DFT results

- tetragonal TlAmMo₂O₈ (thallium americium molybdenum oxide) in P4/nnc, tetragonal: r²SCAN electron effective mass in the ab plane 3.1 m0, electron effective mass me* along the c direction 2.1 m0
- orthorhombic BaIrZn₃ intermetallic in Imma, orthorhombic, 193Ir Mössbauer spectrum: r²SCAN Ir isomer shift relative to Ir metal 0.46 mm/s
- tetragonal Ho₂Ge₂O₇ in P4₁2₁2, tetragonal: r²SCAN energy separation ΔE to the next valence band 0.00 eV
- Sr3Ge5 in Fdd2: r²SCAN 4d-projected local density of states at the Fermi level per eV per strontium atom 0.16, 4s-projected local density of states at the Fermi level per eV per germanium atom 0.009, 4p-projected local density of states at the Fermi level per eV per germanium atom 0.19
- trigonal W₃TiC₂Ge₂ in P3m1, trigonal: r²SCAN+SOC enthalpy of formation -0.13 eV per atom
- tetragonal MgMnP (magnesium manganese phosphide) in P4/nmm, tetragonal: r²SCAN ratio of absorption cross-section to particle volume for a small sphere suspended in water at wavelengths of 400 to 700 nm 13 μm²/μm³, ratio of absorption cross-section to particle volume for a small sphere suspended in water at wavelengths of 700 to 1350 nm 5.0 μm²/μm³
- cubic GaAs(110) covered by cubic YZn(110): r²SCAN+rVV10 shortest interfacial contact distance 2.58 Å, interfacial dipole -0.629 eV
- orthorhombic C₈O₄Te₂ in Pnnm, orthorhombic, under biaxial strain of +2% in the (001) plane: DSH calculated minimum direct energy gap 2.840 eV
- tetragonal LaLu₂Cu intermetallic in P4mm, tetragonal: BEEF-vdW (remark: without LO-TO splitting) maximum zone-center phonon frequency (no LO-TO splitting) 126 cm-1
- trigonal ordered Mg₀.₅Cd₀.₅S in P3m1, trigonal: r²SCAN distance to the convex hull 16 meV per atom, E_coh per atom 3.40 eV per atom, mass density 3.47 g/cm^3
- tetragonal TiMoSb₃ (titanium molybdenum antimonide) in P-4c2, tetragonal: r²SCAN volume per atom 21.1 Å³/atom
- BaPd3Cu2 in P6/mmm: r²SCAN stiffness matrix element C11 155 GPa, stiffness matrix element C12 71.3 GPa, stiffness matrix element C13 77.9 GPa, stiffness matrix element C33 190 GPa, stiffness matrix element C44 47.5 GPa
- HfTiGa4Al6 in I-42m: HSE enthalpy of formation -0.23 eV per atom
- orthorhombic RbBa₂TaO₅ (rubidium barium tantalum oxide) in Immm, orthorhombic: r²SCAN me* 1.60 m0
- monoclinic La₃Al₂TiO₉ (lanthanum aluminum titanium oxide) in C2/m, monoclinic: r²SCAN+U band-gap shift per unit pressure -15.1 meV/GPa, calculated band-gap deformation potential dE_g/d ln V 3.03 eV, calculated direct band gap deformation potential ∂Eg,dir/∂ln V 2.54 eV, d ln M/d ln V 0.21, incompressibility K 200 GPa
- monoclinic SrPd₃P₂ (strontium palladium phosphide) in C2/m, monoclinic: r²SCAN modulus of elasticity in shear 46 GPa, elastic modulus (E) 123 GPa
- cubic Zr₄Co₇Si₆ (zirconium cobalt silicide) in Im-3m, cubic: r²SCAN bulk modulus B0 189 GPa
- hexagonal Gd₃ZnAlS₇ (gadolinium zinc aluminum sulfide) in P6₃, hexagonal, at T = 600 K: r²SCAN 3rd-order/2nd-order force ratio in percent for thermal displacements with classical statistics 25, percent 4-phonon contribution to τ⁻¹ of heat-carrying phonons 14, percentage of lattice thermal conductivity from wave-like tunnelling 32
- hexagonal Si₃N₄(10-10) covered by trigonal SrMg₂Sb₂(10-11): r²SCAN+rVV10 with HSE06 band edges valence band offset Ev(SrMg₂Sb₂) − Ev(Si₃N₄) 2.27 eV, conduction band offset Ec(SrMg₂Sb₂) − Ec(Si₃N₄) -2.23 eV
- tetragonal Sr₄Mg₃In intermetallic in P4/mmm, tetragonal: r²SCAN ratio of absorption cross-section to particle volume for a small sphere suspended in water at wavelengths of 400 to 700 nm 34 μm²/μm³, ratio of absorption cross-section to particle volume for a small sphere suspended in water at wavelengths of 700 to 1350 nm 8.8 μm²/μm³
- β-NbPt₃, at 15 GPa: SG4 density of states N(E) averaged over approximately EF ± 0.4 eV 0.498 states/eV per atom
- monoclinic C₈H₁₈Cl₃FeN₂O₆ in C2, monoclinic: HSE max abs(m) in Fe atomic spheres 4.04 μB, max abs(m) in Cl atomic spheres 0.12 μB
- tetragonal Cd₄BeSe₅ (cadmium beryllium selenide) in I-4, tetragonal: r²SCAN+rVV10 mass density 5.54 g/cm^3, formation energy ΔEcp relative to the most competing phases 15 meV per atom, E_coh per atom 3.03 eV per atom
- monoclinic La₅B₂N₆ in C2/m, monoclinic: r²SCAN resistivity temperature coefficient α at 300 K 0.43 % per K, electrical resistivity at 77 K 5.8 micro-ohm cm, ρ_wire (8 nm, 300 K, best of three axes) 65 micro-ohm cm, current-weighted carrier mean free path ℓ (300 K) 12 nm, Drude lifetime τD at T = 300 K 24 fs, electronic thermal conductivity from the Wiedemann–Franz law at 300 K 13 W m⁻¹ K⁻¹
- trigonal SnSe₂(0001) covered by rhombohedral CaCN₂(11-20): r²SCAN+rVV10 with HSE06 band edges valence band offset Ev(CaCN₂) − Ev(SnSe₂) 0.39 eV, conduction band offset Ec(CaCN₂) − Ec(SnSe₂) 3.98 eV
- MnAl2Te4 in I-42m: GW (G₀W₀@r²SCAN) calculated band-gap energy 2.42 eV
- rhombohedral La₃BiSn₄O₁₄ (lanthanum bismuth tin oxide) in R-3m, rhombohedral: r²SCAN 6p orbital population per Bi atom (occupied states) 1.2, occupied Bi 6p band center relative to the valence band maximum -3.16 eV, 5s orbital population per Sn atom (occupied states) 0.7, occupied Sn 5s band center relative to the valence band maximum -5.89 eV, 5p orbital population per Sn atom (occupied states) 0.9, occupied Sn 5p band center relative to the valence band maximum -3.29 eV
- monoclinic LuTa₃O₉ (lutetium tantalum oxide) in P2₁/m, monoclinic: r²SCAN 5d orbital population per Lu atom (occupied states) 1.1, occupied Lu 5d band center relative to the valence band maximum -2.91 eV, 4f orbital population per Lu atom (occupied states) 14, occupied Lu 4f band center relative to the valence band maximum -2.01 eV, 5d orbital population per Ta atom (occupied states) 2.3, occupied Ta 5d band center relative to the valence band maximum -3.60 eV
- monoclinic RbYMnWO₆ in P2₁, monoclinic: a test of r²SCAN's magnetic order (no splitting calculated) (remark: not an altermagnet) HSE06-calculated average altermagnetic (AM) splitting of opposite-spin bands 0.000 eV
- rhombohedral SrNiF₆ (strontium nickel fluoride) in R-3m, rhombohedral, at 12 GPa: HSE06+BSE lowest dipole-allowed exciton energy 3.103 eV
- CrTiSi3C5 in P3m1: CHGNet 0.3.0 (machine-learned potential) lowest optical phonon frequency at Γ (imaginary shown as negative) -26.99 cm-1
- orthorhombic KAgCO₃ in Pcca, orthorhombic: r²SCAN calculated minimum direct band gap 2.76 eV